{"compound": "InGaB2Sb4", "space_group": "Amm2", "method": "PET-OMat-S (machine-learned potential)", "unit-cell volume (16 atoms) [Å³]": 403.9, "volume per atom [Å³]": 25.24}
{"compound": "K3P4F3", "space_group": "P2/m", "method": "r²SCAN+rVV10", "unit-cell volume (Z = 1) [Å³]": 184.6}
{"compound": "BiSbSeTe2", "space_group": "Pm", "method": "PBE+D3(BJ)", "unit-cell volume [Å³]": 309.7, "number of atoms in the cell": 10}
{"compound": "Ni3RuSi8", "space_group": "Pm-3m", "method": "PET-OMat-S (machine-learned potential)", "unit-cell volume [Å³]": 165.1, "number of atoms in the cell": 12}
{"compound": "GaAl2BSb4", "space_group": "R3m", "method": "HSE06 hybrid DFT", "unit-cell volume (hexagonal axes) [Å³]": 632.5, "number of formula units Z": 3}
{"compound": "La3YS8", "space_group": "P1", "method": "optPBE-vdW", "remark": "doubtful: it relaxed to a cell whose proportions differ from the given one's by over 8%", "unit-cell volume [Å³]": 312.1, "number of atoms in the cell": 12}
{"compound": "Ba2CdWO6", "space_group": "R-3", "method": "HSE06 hybrid DFT", "unit-cell volume (hexagonal axes) [Å³]": 436.8, "number of atoms in the cell": 30}
{"compound": "VPd14Sn", "space_group": "P4/mmm", "method": "r2SCAN meta-GGA", "unit-cell volume (16 atoms) [Å³]": 241.4}